Calculated properties

Q: What does BEEF-vdW give for InB2P2Sb (P3m1)?
A: The frequency of the lowest Γ-point optical mode (negative values denote imaginary frequencies) is 61.01 cm^-1.

Task: estimate the PBEsol result for orthorhombic CdMg3Te4 (Pmm2).
Answer: frequency of the lowest Γ-point optical mode (negative values denote imaginary frequencies) 37.48 cm^-1, orientationally averaged electronic relative permittivity εr,∞ 6.225 and static refractive index n(0) averaged over directions 2.495

Task: estimate the r2SCAN result for MgZn2Te3 (P31m).
Answer: frequency of the lowest Γ-point optical mode (negative values denote imaginary frequencies) 41.74 cm^-1, lattice thermal conductivity (κxx + κyy + κzz)/3 at 300 K 8.983 W/m-K, in-plane (⊥ c) lattice thermal conductivity at 300 K 8.756 W/m-K, lattice thermal conductivity in the c direction at 300 K 9.437 W/m-K and average lattice thermal conductivity of the isotopically pure crystal at 300 K 9.240 W/m-K

Task: estimate the MACE-MPA-0+D3(BJ) (machine-learned potential) result for monoclinic GaCl2I (C2/m).
Answer: frequency of the lowest Γ-point optical mode (negative values denote imaginary frequencies) 35.85 cm^-1

Q: What does PET-MAD-S 1.6 (machine-learned potential) give for InAl2BAs4 (Amm2)?
A: The frequency of the lowest Γ-point optical mode (negative values denote imaginary frequencies) is 48.83 cm^-1, the lattice thermal conductivity (κxx + κyy + κzz)/3 at 300 K is 15.86 W/m-K and the average lattice thermal conductivity of the isotopically pure crystal at 300 K is 15.93 W/m-K.

Q: What does PBEsol give for tetragonal SrMgScPt2 (I-4m2)?
A: The frequency of the lowest Γ-point optical mode (negative values denote imaginary frequencies) is 88.61 cm^-1.

Q: What does r2SCAN give for monoclinic Ba2In2O5 (P21/c)?
A: The frequency of the lowest Γ-point optical mode (negative values denote imaginary frequencies) is -91.63 cm^-1.

Task: estimate the HSE06 result for tetragonal KAgC2 (P4/mmm) ((110) plane strained biaxially by -1.5%).
Answer: frequency of the lowest Γ-point optical mode (negative values denote imaginary frequencies) 66.83 cm^-1

Task: estimate the PBEsol result for tetragonal LaCu2Ga2 (I4/mmm).
Answer: frequency of the lowest Γ-point optical mode (negative values denote imaginary frequencies) 29.51 cm^-1

Task: estimate the PBEsol result for monoclinic PtNiAl2 (Cm).
Answer: frequency of the lowest Γ-point optical mode (negative values denote imaginary frequencies) 141.3 cm^-1, electron-phonon coupling constant λ 0.245 and electron mean free path at 300 K 18.24 nm

Task: estimate the MACE-MPA-0 (machine-learned potential) result for rhombohedral Nb2AuC (R-3m).
Answer: frequency of the lowest Γ-point optical mode (negative values denote imaginary frequencies) 68.78 cm^-1

Q: What does PBEsol give for tetragonal Sc6CuAuIn4 (I4/mmm) (ε_biax = +3% in the (001) plane, all other strains zero)?
A: The frequency of the lowest Γ-point optical mode (negative values denote imaginary frequencies) is -34.67 cm^-1.

Q: What does r2SCAN give for orthorhombic SrMg2Ti2O7 (Imm2) (pressure: 12 GPa)?
A: The frequency of the lowest Γ-point optical mode (negative values denote imaginary frequencies) is -85.47 cm^-1, the orientationally averaged electronic relative permittivity εr,∞ is 4.836 and the static refractive index n(0) averaged over directions is 2.199.

Task: estimate the PBEsol result for tetragonal Hf3Zn2In (P4/mmm).
Answer: frequency of the lowest Γ-point optical mode (negative values denote imaginary frequencies) 63.22 cm^-1, basal-plane resistivity due to electron-phonon scattering at 300 K 22.39 micro-ohm cm, ρph(300 K) along c 47.20 micro-ohm cm, electron-phonon coupling constant λ 0.395 and electron mean free path at 300 K 5.179 nm

Task: estimate the LDA result for TiN ((111) plane strained biaxially by -1%).
Answer: frequency of the lowest Γ-point optical mode (negative values denote imaginary frequencies) 563.7 cm^-1

Q: What does SevenNet-0 (machine-learned potential) give for orthorhombic HfZr2Rh6Ga3 (Immm) (pressure: 2.5 GPa)?
A: The frequency of the lowest Γ-point optical mode (negative values denote imaginary frequencies) is 62.33 cm^-1.

Task: estimate the PET-OMat-S (machine-learned potential) result for tetragonal CaLaCeZn (I4/mmm).
Answer: frequency of the lowest Γ-point optical mode (negative values denote imaginary frequencies) 41.42 cm^-1

Task: estimate the SevenNet-l3i5 (machine-learned potential) result for hexagonal Mg9Te2SeC9 (P-62m).
Answer: frequency of the lowest Γ-point optical mode (negative values denote imaginary frequencies) -130.8 cm^-1

Task: estimate the r2SCAN result for Cd5S3Te2 (I-4m2).
Answer: frequency of the lowest Γ-point optical mode (negative values denote imaginary frequencies) 28.20 cm^-1

Task: estimate the PBEsol result for trigonal LaZrPd2Ge2 (P-3m1) (at the lattice parameters of LaZrNi2Ge2).
Answer: frequency of the lowest Γ-point optical mode (negative values denote imaginary frequencies) -77.28 cm^-1

Q: What does PBEsol give for Li2HfO3 (Cmmm)?
A: The frequency of the lowest Γ-point optical mode (negative values denote imaginary frequencies) is 213.1 cm^-1.

Task: estimate the N12 result for Na2CdSiSe4 (I-42m).
Answer: frequency of the lowest Γ-point optical mode (negative values denote imaginary frequencies) 58.30 cm^-1, orientationally averaged electronic relative permittivity εr,∞ 6.006, static refractive index n(0) averaged over directions 2.451 and ne − no 0.335

Q: What does PBEsol give for tetragonal SnSi5 (I-4m2)?
A: The frequency of the lowest Γ-point optical mode (negative values denote imaginary frequencies) is 79.67 cm^-1, the lattice thermal conductivity (κxx + κyy + κzz)/3 at 300 K is 38.02 W/m-K, the in-plane (⊥ c) lattice thermal conductivity at 300 K is 44.33 W/m-K and the average lattice thermal conductivity of the isotopically pure crystal at 300 K is 41.12 W/m-K.

Task: estimate the PET-OMAD-S (machine-learned potential) result for Ag8CuNi (Cmmm) (-1.5% biaxial strain in the (001) plane).
Answer: frequency of the lowest Γ-point optical mode (negative values denote imaginary frequencies) 72.05 cm^-1

Q: What does PET-OMat-S+D3(BJ) (machine-learned potential) give for Cd3ZnTe4 (Amm2)?
A: The frequency of the lowest Γ-point optical mode (negative values denote imaginary frequencies) is 16.09 cm^-1.

Task: estimate the PBEsol result for tetragonal InGaAsP (P-4m2) (uniaxial strain ∥ [001]: -0.75%).
Answer: frequency of the lowest Γ-point optical mode (negative values denote imaginary frequencies) 47.99 cm^-1

Task: estimate the r2SCAN result for tetragonal TaNbMo6 (P4/mmm) (ε_biax = +2% in the (100) plane, all other strains zero).
Answer: frequency of the lowest Γ-point optical mode (negative values denote imaginary frequencies) 118.6 cm^-1

Task: estimate the PET-OMAD-S (machine-learned potential) result for trigonal MgPb3Sn2Se6 (P3m1) (+3.6% [11-20]/[1-100] shear strain).
Answer: frequency of the lowest Γ-point optical mode (negative values denote imaginary frequencies) 27.09 cm^-1

Task: estimate the HSE06 result for orthorhombic Hf3TiCN3 (Pmmm).
Answer: frequency of the lowest Γ-point optical mode (negative values denote imaginary frequencies) 114.8 cm^-1

Task: estimate the PBEsol result for rhombohedral TiPd4Al3 (R-3m).
Answer: frequency of the lowest Γ-point optical mode (negative values denote imaginary frequencies) 59.32 cm^-1

Task: estimate the PBEsol result for tetragonal TaIr (P4/mmm).
Answer: frequency of the lowest Γ-point optical mode (negative values denote imaginary frequencies) 126.1 cm^-1

Q: What does PET-OMAD-S+D3(BJ) (machine-learned potential) give for monoclinic ScSbSe3 (P21/m)?
A: The frequency of the lowest Γ-point optical mode (negative values denote imaginary frequencies) is 51.60 cm^-1.